First-principles data

Formula	Symmetry	Theory	Result
AlHg2CuS4	I-4, No. 82	r2SCAN meta-GGA	average self-force constant of Cu 60 N/m; average self-force constant of Hg 66 N/m; average self-force constant of Al 191 N/m; average self-force constant of S 139 N/m
La2ZnTi2O8	P-4m2	r2SCAN meta-GGA	average self-force constant of La 207 N/m; average self-force constant of Zn 122 N/m; average self-force constant of Ti 437 N/m; average self-force constant of O 184 N/m
FeSrP2O7	P2_1/c, No. 14	r²SCAN+U	average self-force constant of Sr 103 N/m; average self-force constant of Fe 168 N/m; average self-force constant of P 1018 N/m; average self-force constant of O 354 N/m